GGA-PBEsol gives the Zr2S3 (131) surface (space group C2/m) an E_vac − EF of 4.0 eV.
r2SCAN+rVV10 predicts that the Ta2PdS6 (20-1) surface (space group C2/m) has an E_vac − EF of 5.7 eV.
r²SCAN predicts that the Ti5O7 (010) surface (space group C2/m) has an E_vac − EF of 2.6 eV.
HSE gives the ScSnO2 (11-20) surface (space group R-3m) (4.8 Å film) (remark: doubtful) an E_vac − EF of 4.0 eV.
r²SCAN predicts that the (0001) surface of Ta6C3N (space group R3) (ending in C over 3 Ta, C and C) has an E_vac − EF of 5.0 eV.
r²SCAN predicts that the (001) surface of BaTa2Nb2O6 (space group P4/mmm) has an E_vac − EF of 2.0 eV.
r²SCAN predicts that the Sc2Pd2In (100) surface (space group P4/mbm) (Pd termination above Sc) has an E_vac − EF of 3.9 eV.
r²SCAN predicts that the Na2Pd6B (111) surface (space group Fm-3m) has an E_vac − EF of 4.1 eV.
SOGGA predicts that the (001) surface of AgF3 (space group Pnma) (8.4 Å film) has an E_vac − EF of 8.5 eV.
r²SCAN predicts that the CsCl-type VFe (110) surface (VFe termination above VFe) has an E_vac − EF of 4.6 eV.
vdW-DF-C09 predicts that the (311) surface of Pd3In (space group Pm-3m) (4.8 Å film) has an E_vac − EF of 4.6 eV.
r²SCAN gives the CuGeAsSe (0001) surface (space group R3m) (As termination above Ge) an E_vac − EF of 4.8 eV.
r²SCAN predicts that the HfW4C5 (01-15) surface (space group R-3m) has an E_vac − EF of 4.5 eV.
r²SCAN gives the (100) surface of TaNi5 (space group Cmmm) (3.6 Å film) an E_vac − EF of 4.7 eV.
GGA-PBEsol predicts that a film with its surfaces parallel to the (110) planes of Ti3Fe2Pd (about 8 Å thick (on the ordered crystal's own axes), with Ru for the outermost Fe) has an E_vac − EF of 4.6 eV.
GGA-PBEsol predicts that a film with its surfaces parallel to the (100) planes of YHfSb (about 8 Å thick (on the ordered crystal's own axes)) has an E_vac − EF of 3.8 eV.